[r2SCAN+rVV10] triclinic C₁₂H₂₀N₄O₁₂P₄ (P-1): energy above hull = 126 meV/atom, cohesive energy = 4.80 eV/atom, density = 1.81 g/cm³
[r2SCAN+rVV10] orthorhombic DyTbS₂Cl₂ (Pmm2) (remark: 4f levels left out): energy above hull = 27 meV/atom, density = 4.77 g/cm³
[r2SCAN+rVV10] C14H24Ag2F4O4S4 (P-1): energy above hull = 183 meV/atom, cohesive energy = 4.23 eV/atom, density = 2.16 g/cm³
[r2SCAN+rVV10] monoclinic C₁₂H₈Cl₄N₂ (C2/c): energy above hull = 255 meV/atom, cohesive energy = 4.95 eV/atom, density = 1.80 g/cm³
[r2SCAN meta-GGA] orthorhombic TiInSr₂S₅ (Cmc2₁): energy above hull = 58 meV/atom, cohesive energy = 4.55 eV/atom, density = 3.95 g/cm³
[r2SCAN meta-GGA] monoclinic NbCeN₃ (P2₁/m): energy above hull = 30 meV/atom, cohesive energy = 6.40 eV/atom, density = 5.86 g/cm³
[r2SCAN meta-GGA] KSi2O3N (P6322): energy above hull = 14 meV/atom, cohesive energy = 5.76 eV/atom, density = 2.71 g/cm³
[r2SCAN meta-GGA] rhombohedral ScAgS₂ (R-3m): energy above hull = 21 meV/atom, cohesive energy = 4.61 eV/atom, density = 3.92 g/cm³
[r2SCAN meta-GGA] orthorhombic WLa₂C₃ (Cmce): energy above hull = 0.0 meV/atom, cohesive energy = 6.73 eV/atom, density = 7.53 g/cm³, formation energy with spin-orbit coupling = -0.280 eV/atom
[r2SCAN meta-GGA] trigonal IrCrCaO₆ (P-31c): energy above hull = 183 meV/atom, cohesive energy = 5.12 eV/atom, density = 5.71 g/cm³, formation energy with spin-orbit coupling = -1.829 eV/atom
[r2SCAN+U] trigonal V₃Rb₃O₈ (P-3m1): energy above hull = 0.0 meV/atom, density = 4.04 g/cm³
[r2SCAN+rVV10] tetragonal CO₂ (carbon dioxide) (P4₂/mnm): energy above hull = 9 meV/atom, cohesive energy = 5.84 eV/atom, density = 1.81 g/cm³; vs experiment: CO2 (solid, Pa-3): density 1.56 g/cm³ (solid)